{"compound": "BaMgSn", "space_group": "Pnma", "system": "at 300 K", "method": "r²SCAN", "intragranular κ_lat along the a axis (grain size 100 nm) [W/mK]": 1.6, "lattice thermal conductivity along the b axis within a single 100 nm grain [W/mK]": 1.9, "c-axis lattice thermal conductivity of a single 100 nm grain [W/mK]": 1.4}
{"compound": "AlRhO3", "space_group": "R3c", "system": "(01-12) surface", "method": "r²SCAN", "remark": "may be polar", "surface energy [J/m^2]": 1.69}